| Crystal | Method | Remark | Vibrational entropy at 300 K [k_B per atom] | Zero point energy EZP [meV/atom] |
|---|---|---|---|---|
| a-B73N27 (2.450 g/cc) | r2SCAN+rVV10 | a learned potential made the glass | 0.830 | 132 |
| a-Sb50As11Se39 | r2SCAN+rVV10 | a learned potential made the glass | 5.42 | 21.4 |
| amorphous 73.2SiO2-23.7ZrO2-3.1P2O5 (mol%) | r2SCAN+rVV10 | a learned potential made the glass; the cells have voids | 1.88 | 96.5 |
| amorphous 72.2SnO2-11.1In2O3-16.7WO3 (mol%) | r2SCAN+rVV10 | a learned potential made the glass | 2.45 | 68.9 |
| amorphous 46Al2O3-39.4ZrO2-14.6HfO2 (mol%) | r2SCAN+rVV10 | a learned potential made the glass | 1.85 | 81.9 |
| amorphous As31Ge12Sb9Se48 | r2SCAN+rVV10 | a learned potential made the glass | 4.94 | 26.6 |
| a-Si31C39N30 (3.157 g/cc) | r2SCAN+rVV10 | a learned potential made the glass | 0.987 | 128 |
| amorphous 46.7SnO2-17.3In2O3-16Ga2O3-20SiO2 (mol%) | r2SCAN+rVV10 | a learned potential made the glass | 2.31 | 73.3 |
| a-Si66.6N33.2H0.2 (2.9 g/cc) | r2SCAN+rVV10 | a learned potential made the glass | 1.74 | 88.9 |
| a-Si0.71Mg0.29O0.437N0.849 | r2SCAN+rVV10 | a learned potential made the glass | 1.47 | 101 |
| amorphous 77.3TiO2-14.7Ta2O5-8La2O3 (mol%) | r2SCAN+rVV10 | a learned potential made the glass | 2.26 | 71.9 |
| amorphous 62.9SiO2-14.3La2O3-22.9TiO2 (mol%) | r2SCAN+rVV10 | a learned potential made the glass | 2.12 | 86.5 |
| a-Ge40Sb29Se31 | r2SCAN+rVV10 | a learned potential made the glass | 4.96 | 25.1 |
| amorphous Ge33Sb26Te30S11 | r2SCAN+rVV10 | a learned potential made the glass | 5.24 | 23.5 |
| amorphous 49.4ZnO-17.6Ga2O3-16.5SnO2-16.5WO3 (mol%) | r2SCAN+rVV10 | a learned potential made the glass | 2.55 | 67.2 |
| amorphous 48.1Al2O3-37PbO-14.8SiO2 (mol%) | r2SCAN+rVV10 | a learned potential made the glass | 2.20 | 81.7 |